Hf4ZnC2N (R-3m) by r2SCAN meta-GGA -> mean interband ε2 from 800 to 2500 nm 28
CuGe₂O₆Zn (C2/c) by HSE06 hybrid DFT -> computed band gap 3.50 eV
Co3Ni5Ge8 (Pm) by DFT (PBEsol) -> density of states within about 0.4 eV of the Fermi level 0.409 states/eV per atom
C2/m Ca3V2O8(100) on I4/mmm SrO2(001) by r2SCAN+rVV10 -> work of separation 0.70 J/m², shortest distance across 2.27 Å, interface dipole -0.02 eV
Al₂As₅B₂In (Cm) by DFT (PBEsol) -> shear modulus (Hill average) 50.93 GPa, Young's modulus (Hill average) 127.3 GPa, highest zone-centre vibration of the computed cell 600.6 cm⁻¹, energy of mixing from Al3B2As5 and In3B2As5 in the Imm2 structure 5.239 meV/atom, Poisson's ratio (Hill average) 0.250, Vickers hardness (empirical estimate) 7.691 GPa
La₄Ni₃Rh (Pmm2) by r2SCAN meta-GGA -> shear modulus 14 GPa, Young's modulus 38 GPa
CaCu₄Si₄Y (P4/mmm) by r2SCAN meta-GGA -> mean interband ε2 from 800 to 2500 nm 21
Br₆InKMg (P-31c) by r2SCAN+rVV10 -> electron mass (in the ab plane) 0.73 m_e, electron mass (along c) 1.3 m_e
Ag₂BaSe₂SiTe₂ (C2) by r2SCAN+rVV10 -> electron mass (along b) 0.36 m_e, electron mass (at 10° from the normal to the ab plane) 0.44 m_e, electron mass (at 10° from a) 0.54 m_e
ordered Ga₀.₆Al₀.₄ (P-1) by r2SCAN meta-GGA -> shear modulus 13.1 GPa, Young's modulus 37.0 GPa, Poisson ratio 0.41, density 5.15 g/cm³, hydrostatic bulk modulus 67.8 GPa, universal anisotropy index 0.81
Ga₂SeTe₂ (Cc) by r2SCAN and r2SCAN+rVV10 (remark: signs depend on the cell's orientation) -> Pockels coefficient (r21) 0.84 pm/V, Pockels coefficient (r31) -0.68 pm/V, Pockels coefficient (r53) 0.61 pm/V, Pockels coefficient (r62) 0.58 pm/V
ClOPm (P4/nmm) by r2SCAN shifted to the HSE06 gap -> refractive index at 589 nm (across c) 2.03, refractive index at 589 nm (along c) 1.99
ordered AlSb₀.₅P₀.₅ (I-42d), free carriers (electrons) by HSE06 + SOC -> Seebeck coefficient at 900 K (doping 1e+18 per cm³) -615 μV/K, Seebeck coefficient at 900 K (doping 1e+19 per cm³) -418 μV/K, Seebeck coefficient at 900 K (doping 1e+20 per cm³) -228 μV/K, Seebeck coefficient at 900 K (doping 1e+21 per cm³) -87 μV/K
YRh2Pt3 (Cmmm) by r2SCAN meta-GGA -> nearest neighbours (Rh–Rh) 2.60 Å, nearest neighbours (Rh–Pt) 2.64 Å, nearest neighbours (Y–Pt) 3.03 Å
Co₃CrO₁₆P₄ (Pm) by r2SCAN+U -> hole mass (at 11° from c) 3.2 m_e, hole mass (at 11° from the normal to the bc plane) 4.6 m_e, hole mass (along b) 50 m_e
As₄HfScZr₂ (P2/m) by r2SCAN meta-GGA -> states at Fermi level with spin-orbit coupling 0.43 per eV per atom